KCuS (P63/mmc) by r2SCAN+rVV10 → cell volume V (6 atoms) 126.4 Å³
SrBaZr2O6 (Fm-3m) by r²SCAN → cell volume V 583.1 Å³, number of atoms in the cell 40
LiGeNO (Pmmn) by GGA-PBEsol → cell volume V 69.72 Å³, number of atoms in the cell 8
Co (Fm3̄m) by GGA-PBE → cell volume V 43.50 Å³, number of atoms in the cell 4, volume per atom 10.88 Å³
BaMgSn₂ (Pnma) by r²SCAN → cell volume V 508.8 Å³, number of atoms in the cell 16
PaPt₅Si (P4/mmm) by GGA-PBEsol → cell volume V (Z = 1) 116.3 Å³
La8CuSn2 (P-1) by PET-OMAD-S (machine-learned potential) → cell volume V 325.4 Å³, number of atoms in the cell 11, volume per atom 29.58 Å³
TaH (Cccm) by r2SCAN+rVV10 → cell volume V (Z = 4) 81.36 Å³, volume per atom 10.17 Å³